Mg15CdTe32 (R-3); r2SCAN, on the structure from HSEsol; ε∞ (r2SCAN): 8.94